DFT results

With GGA-PBEsol, we obtain for HfWTiN₃ (space group Imm2, No. 44) a unit cell volume (Z = 2) of 122.9 Å³. Calculations on CdInSbSe (space group R3m, No. 160) with GGA-PBEsol yield a unit cell volume (hexagonal axes, 12 atoms) of 375.0 Å³.